First-principles data

* tetragonal GeN₂Sn [I-42d, tetragonal]: AM05 unit-cell volume 231.4 Å³, number of formula units Z 4, volume per atom 14.46 Å³
* rhombohedral ordered Sc₀.₆In₀.₄N [R-3m, rhombohedral]: DFT-PBEsol unit cell volume (hexagonal axes) 352.4 Å³, number of atoms in the cell 30